Calculated properties

Task: estimate the r2SCAN+U result for Ga4V2O9 (P-3c1) (at 300 kelvin).
Answer: median mean free path Λ of thermal energy carriers 22 nm, median group velocity of heat-carrying phonons 3.8 km/s and median lifetime of heat-carrying phonons 4.6 ps

Task: estimate the r2SCAN meta-GGA result for low-temperature monoclinic BiPO4 (at 300 kelvin).
Answer: median mean free path Λ of thermal energy carriers 2.6 nm, median group velocity of heat-carrying phonons 1.9 km/s and median lifetime of heat-carrying phonons 2.0 ps